Simulation summary

- Ag₂ICl (P4/mmm): GGA-PBEsol (remark: doubtful: the cell and its end members may not have kept one structure) energy of mixing from AgCl and AgI in the Fm-3m structure 21.04 meV/atom